Calculated properties

Hg2MgTe3 [#9]; r²SCAN+rVV10, averaged at 300 K; mean hole mass 0.62 mₑ
InZnAgF6 [#146]; r²SCAN+rVV10, averaged at 300 K; mean hole mass 9.46 mₑ
TiBiLiO4 [#13]; r²SCAN+rVV10, without spin-orbit coupling, averaged at 300 K, over all directions; mean hole mass 1.91 mₑ